Calculated properties

crystal & symmetry & case & experimental value & theory & remark & result \\
\hline
Sr3Pt2Al2 & Pbcm & - & - & DFT (r2SCAN) & - & plasma energy 2.00 eV; root mean square (RMS) electron velocity on the Fermi surface 2.79 ×10⁵ m/s; interconnect figure of merit ρλ 37.3 ×10⁻¹⁶ Ω m²; min. plasma freq. 1.28 eV; largest principal value of ωp 2.58 eV; ρλ along the most favorable axis 24.6 ×10⁻¹⁶ Ω m² \\
elpasolite Na2LiAlH6(111) slab & - & - & - & DFT (r2SCAN) & may be polar & surface formation energy 0.89 J/m2 \\
orthorhombic NdOF & Pnma, No. 62 & - & - & DFT (r2SCAN) & - & electric field gradient Vzz at O -0.78 ×10²¹ V/m²; O quadrupolar asymmetry parameter ηQ 0.62; O NQCC (absolute value) 0.485 MHz; frequency of the uppermost O NQR line 0.137 MHz; electric field gradient Vzz at F -1.30 ×10²¹ V/m²; F quadrupolar asymmetry parameter ηQ 0.32 \\
ScMg2 & C2/m & - & - & DFT (r2SCAN) & - & net magnetic moment μ 0.00 Bohr magnetons per atom \\
tetragonal NiRhAs & P4/nmm, No. 129 & - & - & DFT (r2SCAN) & - & minimum nickel–arsenic bond distance d_min 2.36 angstrom; minimum rhodium–arsenic bond distance d_min 2.37 angstrom \\
monoclinic La4YTe7 & Cm, No. 8 & - & - & r2SCAN+rVV10 & - & mean Bader atomic volume of lanthanum 24.0 Å3; mean Bader atomic volume of yttrium 16.8 Å3; mean Bader atomic volume of tellurium 44.6 Å3 \\
zircon ScVO4 & - & tin substitutional on scandium (Sn(Sc)), 1 in 6 & - & DFT (r2SCAN) & - & total spin moment per cell 1 Bohr magnetons; largest local spin magnetic moment μ_spin 0.158 Bohr magnetons \\
tetragonal La2MnCo3P4 & P-4m2, No. 115 & - & - & hybrid DFT (HSE06) & without LO-TO splitting & highest Γ-point phonon frequency 388 1/cm \\
CuAuAl2O4 & P-6m2 & at 300 K & - & DFT (r2SCAN) & - & phonon thermal conductivity (κph) 35 W/(m·K); lattice contribution to thermal conductivity in the isotopically pure limit 35 W/(m·K); lattice thermal conductivity of a polycrystal with 100 nm grains 21 W/(m·K); phononic thermal diffusivity 12 mm²/s; volumetric heat capacity at constant volume 2.84 MJ/(m³ K); heat-capacity-weighted anharmonic phonon linewidth as a percentage of frequency 1.2 \\
monoclinic Sr2CaIn2Bi4 & C2/m, No. 12 & - & - & r2SCAN+rVV10 & - & reflectance at 450 nm 49 %; reflectance at 550 nm 42 %; reflectance at 633 nm 42 %; reflectance at 650 nm 42 % \\
monoclinic Nb4Ru5Co & C2/m, No. 12 & - & - & DFT (PBEsol) & - & atomic volume 14.8 Å^3/atom \\
CaFe4As12 & Im-3 & - & - & DFT (r2SCAN) & - & electric field gradient Vzz at Ca 0.00 ×10²¹ V/m²; electric field gradient Vzz at Fe 5.13 ×10²¹ V/m²; Fe quadrupolar asymmetry parameter ηQ 0.00; electric field gradient Vzz at As -15.1 ×10²¹ V/m²; As quadrupolar asymmetry parameter ηQ 0.42; As NQCC (absolute value) 113 MHz \\
CsTbP4O12 & P21 & - & - & DFT (r2SCAN) & - & energy separation between the two highest valence bands 0.00 eV \\
Zn2OS & I-42d & - & ZnO0.5S0.5 (alloy): band gap = 2.6 eV (film) & SCAN & - & calculated bandgap 1.67 eV \\
orthorhombic Nb2Sn & Cmmm, No. 65 & - & - & hybrid DFT (HSE06) & - & atomic volume 18.8 Å^3/atom \\
monoclinic InGaZnO4 & P2/m, No. 10 & nitrogen–vacancy complex (N(O)–V(O)), an ordered alloy & - & DFT (r2SCAN) & - & binding energy ((N(O)-V(O))²⁺ formed from N(O)⁰ + V(O)²⁺, energy released on pairing) -0.02 eV; binding energy ((N(O)-V(O))¹⁺ formed from N(O)¹⁻ + V(O)²⁺, energy released on pairing) 1.16 eV; binding energy ((N(O)-V(O))¹⁻ formed from N(O)¹⁻ + V(O)⁰, energy released on pairing) 0.37 eV \\
zinc-blende MnTe(111) slab & - & - & - & r2SCAN+rVV10 & may be polar & surface formation energy 0.58 J/m2 \\
tetragonal Ba4SnS5(130) slab & I4, No. 79 & - & - & band alignment in G0W0 (on r2SCAN's bands) & - & E_vac − E_VBM (G0W0, lowest-energy surface) 4.94 eV; electron affinity χ of the lowest-energy surface from G_0W_0 1.81 eV \\
tetragonal CeMnAsO & P4/nmm, No. 129 & at 600 K & - & DFT (r2SCAN) & - & upper cut-off frequency enclosing 50% of the integrated spectral thermal conductivity κ(ω) for 100 nm grains 73 1/cm; upper cut-off frequency enclosing 90% of the integrated spectral thermal conductivity κ(ω) for 100 nm grains 311 1/cm \\
orthorhombic Y2TeSe2 & Immm, No. 71 & selenium interstitial (Se(i)) & - & r2SCAN+rVV10 with HSE06 band edges & further charges may be stable & (3+/0) CTL above the VBM 0.12 eV; (3+/0) CTL below the CBM 2.01 eV; (0/1-) CTL above the VBM 1.84 eV; (0/1-) CTL below the CBM 0.30 eV; (1-/2-) CTL above the VBM 2.05 eV; (1-/2-) CTL below the CBM 0.09 eV \\
orthorhombic CaLaPt4 & Immm, No. 71 & - & - & DFT (PBEsol) & - & bulk elastic modulus 108 GPa \\
tetragonal SrNi4Ga8 & I4/mmm, No. 139 & - & - & DFT (r2SCAN) & - & Ni NQCC (absolute value) 10.5 MHz; frequency of the uppermost Ni NQR line 5.36 MHz \\
RbTlAs2O6 & C2/c & - & - & DFT (r2SCAN) & - & per-atom electron population of the occupied Rb(4p) states 6.0; band center ε_4p − E_VBM of occupied Rb states -8.67 eV; per-atom electron population of the occupied Tl(6s) states 1.8; band center ε_6s − E_VBM of occupied Tl states -2.38 eV; per-atom electron population of the occupied Tl(6p) states 0.5; band center ε_6p − E_VBM of occupied Tl states -3.27 eV \\
trigonal Na2PdF6 & P-3m1, No. 164 & at 5 GPa & - & DFT (r2SCAN) & - & atomic volume 11.1 Å^3/atom \\